Simulation summary

| compound | space group | functional | volume-normalized absorption cross section of a small nanosphere in water (400–700 nm) [μm²/μm³] | volume-normalized absorption cross section of a small nanosphere in water (700–1350 nm) [μm²/μm³] |
|---|---|---|---|---|
| In₂Te₆Zr₃ | C2/m | r2SCAN+rVV10 | 13 | 5.2 |